Simulation summary

r2SCAN+rVV10 predicts that beta-ditantalum nitride has a ratio of the second-greatest to the greatest of the three principal plasma energies of 0.63, a share of sunlight that a flat surface absorbs of 47 %, a transmittance of daylight through a film 10 nm thick of 20 %, a plasmonic quality −ε1/ε2 at 633 nm of 0.00, a reflectance at 633 nm of 52 % and a contrast of the reflectance between polarisations at 633 nm of 14 points.

r2SCAN predicts that manganese disilicide (space group I4/mmm) (wavelength: 633, thickness: 10) has a ratio of the second-greatest to the greatest of the three principal plasma energies of 0.80, a reflectance at 633 nm of 46 %, a plasmonic quality −ε1/ε2 at 633 nm of 0.00, a lightness L* of 74, a redness a* of -1 and a yellowness b* of 3.

r2SCAN predicts that Mn2AgZn9 (space group P4/mmm) has a ratio of the second-greatest to the greatest of the three principal plasma energies of 1, a share of sunlight that a flat surface absorbs of 30 %, a transmittance of daylight through a film 200 nm thick of 0.00 %, a plasmonic quality −ε1/ε2 at 555 nm of 0.45, a reflectance at 555 nm of 67 % and a contrast of the reflectance between polarisations at 555 nm of 1 points.